Simulation summary

Hf5Fe4Pt (P4/mmm) by r2SCAN => energy above hull 87 meV/atom, cohesive energy 5.94 eV/atom, states at Fermi level 0.44 per eV per atom, unenhanced Sommerfeld coefficient 10.4 mJ/(mol K²), density 13.5 g/cm³, formation energy with spin-orbit coupling -0.328 eV/atom
Sr2Pt2Au (C2/c) by r2SCAN => energy above hull 36 meV/atom, cohesive energy 4.54 eV/atom, states at Fermi level 0.27 per eV per atom, unenhanced Sommerfeld coefficient 3.20 mJ/(mol K²), density 10.68 g/cm³, formation energy with spin-orbit coupling -0.828 eV/atom
Ni12Ge3Si (P4/mmm) by r2SCAN => energy above hull 1 meV/atom, cohesive energy 4.80 eV/atom, states at Fermi level 0.52 per eV per atom, unenhanced Sommerfeld coefficient 19.7 mJ/(mol K²), density 9.08 g/cm³
Sc3Zn7Ga4 (C2/m) by r2SCAN => energy above hull 7 meV/atom, cohesive energy 2.82 eV/atom, states at Fermi level 0.30 per eV per atom, unenhanced Sommerfeld coefficient 9.8 mJ/(mol K²), density 6.36 g/cm³
Sr2AuP2 (C2/m) by r2SCAN+rVV10 => energy above hull 71 meV/atom, cohesive energy 4.02 eV/atom, states at Fermi level 0.04 per eV per atom, unenhanced Sommerfeld coefficient 0.50 mJ/(mol K²), density 5.94 g/cm³, formation energy with spin-orbit coupling -1.066 eV/atom
Cu2AsTeSe2 (Cmc21) by r2SCAN => energy above hull 63 meV/atom, cohesive energy 3.09 eV/atom, states at Fermi level 0.55 per eV per atom, unenhanced Sommerfeld coefficient 7.74 mJ/(mol K²), density 5.61 g/cm³, formation energy with spin-orbit coupling -0.091 eV/atom
VTe3 (P21/m) by r2SCAN+rVV10 => energy above hull 119 meV/atom, cohesive energy 3.40 eV/atom, states at Fermi level 0.32 per eV per atom, unenhanced Sommerfeld coefficient 3.00 mJ/(mol K²), density 6.49 g/cm³, formation energy with spin-orbit coupling -0.288 eV/atom
BiRh3O6 (Cmmm) by r2SCAN => energy above hull 3 meV/atom, cohesive energy 4.56 eV/atom, states at Fermi level 0.41 per eV per atom, unenhanced Sommerfeld coefficient 9.6 mJ/(mol K²), density 8.66 g/cm³, formation energy with spin-orbit coupling -0.960 eV/atom